Simulation summary

orthorhombic perovskite BiInO3 [Pna21] by r²SCAN -> rms displacement at 298 K (O, a) 0.092 Å, rms displacement at 298 K (O, b) 0.088 Å, rms displacement at 298 K (O, c) 0.093 Å
Ag2ZnSiTe4 [I-4], at 300 K by r2SCAN+rVV10 -> cubic forces at classical thermal displacements percent of harmonic 23, four phonon percent of heat carrying phonons scattering 26, tunnelling percent of conductivity 9
BaCu(PO4)Cl [P212121] by r2SCAN shifted to the HSE06 gap -> refractive index at long wavelengths 1.74, electronic permittivity 3.04, refractive index at 589 nm 1.77, birefringence at long wavelengths 0.044, birefringence at 589 nm 0.051, Abbe number 34
Zn7HfTaO4N5 [Cc] by HSE -> volume 12.7 Å³ per atom
Rb3LiCd2F9 [P-3m1] by r²SCAN -> nearest neighbours (Li–F) 2.07 Å, nearest neighbours (Cd–F) 2.14 Å, nearest neighbours (Rb–F) 2.97 Å
Rb4GeSiO6 [Cm] by r²SCAN -> formation energy -2.18 eV per atom
TiIrPtNi [Pmmm] by LAK (remark: doubtful: it includes the strain energy of another functional's geometry) -> formation energy -0.72 eV per atom
AlxGa1−xN (x = 0.1875)/AlxGa1−xN (x = 0.75) heterostructure, (0001) orientation, at the in-plane lattice constant of Al0.75Ga0.25N by HSE06 with spin–orbit coupling (remark: this method failed a lab check: barrier for holes) -> hole barrier from the first layer into the second 0.516 eV